DFT results

1. AgSbOS (Pbcm): r2SCAN average QTAIM atomic volume of Ag 18.8 Å3, average QTAIM atomic volume of Sb 19.4 Å3, average QTAIM atomic volume of O 13.5 Å3, average QTAIM atomic volume of S 24.2 Å3
2. RhAgLiF5 (C2/c): r2SCAN heat of formation -2.0 eV/atom
3. E-phase NiTiSi, double counting: fixed, bands: r2scan, kelvin: 300: r2SCAN+DMFT at 300 K with a fixed double counting magnetic-ion character at the poorer band edge in DMFT, set to 0 if gapless or if a wide band determines the gap 0.00 %
4. Pt6TiZn (P4/mmm): HSE06 DOS within ~0.2 eV of EF 0.486 states/eV per atom, Voigt–Reuss–Hill shear modulus 97.47 GPa, Hill Young's modulus EH 258.4 GPa, single-crystal elastic constant C11 350.8 GPa, single-crystal elastic constant C12 184.3 GPa, single-crystal elastic constant C13 201.6 GPa
5. MgBaB2O5 (C2), point defect Rb_Ba, 1/6 substitution: r2SCAN M_tot per cell 1 μB, maximum spin magnetic moment on a single atom 0.075 μB
6. Al2Pd2Y (P4/nmm): r2SCAN unscreened Drude ħω_p 5.22 eV, minimum unscreened ħω_p over polarizations 4.18 eV, lowest plasmon energy ħω_pl 13.89 eV, plasmonic quality factor −ε1/ε2 at 633 nm 1.3, solar absorptance of an opaque sample 30 %, visible light transmittance of a 10 nm film 47 %
7. AlTaO4 (P3121), (01-12) surface: r2SCAN VBM depth below vacuum 7.0 eV
8. Zn0.51Sn0.28Ga0.21O1.385 glass: r2SCAN+rVV10 (remark: a learned potential made the glass; this method failed its lab check; its conductivities tend to be low) κAF at 100 K 0.461 W/m·K, κAF at 150 K 0.606 W/m·K, κAF at 200 K 0.703 W/m·K, κAF at 250 K 0.770 W/m·K, κAF at 400 K 0.872 W/m·K, κAF at 500 K 0.903 W/m·K
9. SnZrS3 (Pnma): r2SCAN+rVV10 √⟨u²⟩ per Cartesian component for Zr at 0 K 0.041 Å, √⟨u²⟩ per Cartesian component for Sn at 0 K 0.047 Å, √⟨u²⟩ per Cartesian component for S at 0 K 0.052 Å
10. FeCrP2O8 (R3): r2SCAN+U magnetic moment 0.1 μB per atom
11. scandium selenite (P63/m), holes in the valence band: HSE06 with spin–orbit coupling (remark: The holes are so heavy that they may hop rather than move in bands, which the calculation assumes) Seebeck coefficient at room temperature and a carrier concentration of 1e+18 cm⁻³ 774 μV/K, Seebeck coefficient at room temperature and a carrier concentration of 1e+19 cm⁻³ 575 μV/K, Seebeck coefficient at room temperature and a carrier concentration of 1e+20 cm⁻³ 376 μV/K, Seebeck coefficient at room temperature and a carrier concentration of 1e+21 cm⁻³ 173 μV/K
12. NbCoGa5 (P4/mmm): r2SCAN number of electrons in occupied 4p states per Ga atom 2.1, occupied Ga 4p band centre relative to EF -4.63 eV
13. tolovkite (IrSbS) (P213), holes in the valence band: HSE06 with spin–orbit coupling maximum PF/τ at room temperature 16 ×10¹⁰ W/(m K² s), maximum PF/τ at 600 K 39 ×10¹⁰ W/(m K² s), maximum PF/τ at 900 K 55 ×10¹⁰ W/(m K² s)
14. AlGaAuNb (Pmmm): r2SCAN reflectance (λ = 450 nm) 45 %, reflectance (λ = 550 nm) 47 %, reflectance (λ = 633 nm) 45 %, reflectance (λ = 650 nm) 45 %
15. Zn4Se3S (R3m), Se on S's site, in the growth that favours it most: r2SCAN with HSE06 band edges (remark: Its formation energy is below zero at every Fermi level, so either the crystal takes up this defect in bulk, or a competing phase that would limit it isn't listed) formation energy at the VBM for charge state 0 -0.13 eV
16. Al2PtIrNi2Zr2 (P-4m2): r2SCAN NN Ir–Al separation 2.70 Å, NN Ni–Al separation 2.70 Å, NN Zr–Ni separation 2.71 Å, NN Zr–Pt separation 2.72 Å